- ScPdPt2 (space group #123): DFT (r2SCAN) interband ε2 (3 eV) 23, interband ε2 (5 eV) 7.9